We ran r2SCAN on AgPt3B (C2/m, #12) and found that its CIE 1976 lightness is 80, its CIELAB a* (+ red, − green) is 1, its colour coordinate b* is 9 and its C* value in CIELAB color space is 9.